Simulation summary

Ga1 Gd1 Sn2 (Cmcm)
functional: r²SCAN
net moment: 0.00 μB/formula unit

B4 Os5 Re2 (R3m)
functional: PBE
net moment: 0.00 μB/formula unit

Ir1 Si1 V1 (P-62m)
functional: PBEsol+SOC
remark: another spin order may be lower
net moment: 1.07 μB/formula unit

Cl1 Cr1 Se1 (Pmmn)
functional: r2SCAN+rVV10
remark: the magnetic order is undecided
net moment: 3.0 μB/formula unit

Fe6Si2B (P-62m)
functional: r²SCAN
net moment: 13.29 μB/formula unit

Cl6 Hg1 K2 Mn1 (I4/m)
functional: r2SCAN+U
net moment: 0.00 μB/formula unit

As1 Pd2 (Cmc2_1)
functional: r²SCAN
net moment: 0.00 μB/formula unit

zircon-type CeVO4
functional: PBE0
remark: in its own antiferromagnetic order
net moment: 0.00 μB/formula unit

CrSb2 (Pnnm)
functional: TPSS
remark: not the ground state
net moment: 2.00 μB/formula unit

YAP (YAlO3)
functional: r²SCAN
net moment: 0.00 μB/formula unit

Li4 Po6 Sc5 Te4 (P-3m1)
functional: r2SCAN+rVV10
net moment: 0.00 μB/formula unit

L12 CuNi3
functional: r²SCAN
remark: doubtful
net moment: 1.71 μB/formula unit

Al1 Sn5 Zn2 (P-1)
functional: r²SCAN
net moment: 0.00 μB/formula unit

Ce1 Np1 O8 Y2 (Pmmm)
functional: r2SCAN+U
net moment: 1.00 μB/formula unit

Au2 Nb3 Ta3 (R32)
functional: r²SCAN
remark: the magnetic order is undecided
net moment: 1.39 μB/formula unit

Pd2 Si2 Sr1 (P4/nmm)
functional: PBEsol
net moment: 0.00 μB/formula unit

O6 Po1 Ti2 (P-1)
functional: HSE06
net moment: 0.00 μB/formula unit

Cu2 O4 Si1 (P4_2/nnm)
functional: r2SCAN+U
net moment: 0.00 μB/formula unit

double perovskite Sr2SmSbO6
functional: r²SCAN
remark: 4f moments left out
net moment: 0.00 μB/formula unit

C6H8N2NiO4S (Cmcm)
functional: r2SCAN+rVV10
net moment: 0.00 μB/formula unit

Er4 Ge6 Rh7 (Im-3m)
functional: r²SCAN
remark: 4f moments left out
net moment: 0.00 μB/formula unit

Ba1 Rb1 Te3 U1 (C2/m)
functional: PBE
net moment: 0.00 μB/formula unit

Ni2 P2 Ti1 (P-3m1)
functional: r2SCAN+rVV10
net moment: 0.00 μB/formula unit

Cu2 Th1 (P6/mmm)
functional: r²SCAN
net moment: 0.00 μB/formula unit

Cu1 La2 O6 Ti1 (P4/mmm)
functional: r2SCAN+U
net moment: 0.00 μB/formula unit

La1 Mn2 Si2 (I4/mmm)
functional: r²SCAN
remark: other calculations of this phase find no net moment
net moment: 4.28 μB/formula unit

cubic KCdF3 (Pm-3m)
functional: r²SCAN
net moment: 0.00 μB/formula unit

Cr1 O6 Ru1 Tl1 (P-31c)
functional: PBEsol
remark: doubtful: the cell isn't fully relaxed; another spin order may be lower
net moment: 0.98 μB/formula unit

Cl3 Li6 N1 (R3m)
functional: r2SCANh
net moment: 0.00 μB/formula unit

LiUSiO5 (Aem2)
functional: r²SCAN
net moment: 0.00 μB/formula unit

Al5 Pb2 Te2 (P4/m)
functional: r2SCAN+rVV10
net moment: 0.00 μB/formula unit

Cu1 Er1 Ge1 (P6_3mc)
functional: rMS-RPBEl
remark: other calculations of this phase find no net moment
net moment: 2.83 μB/formula unit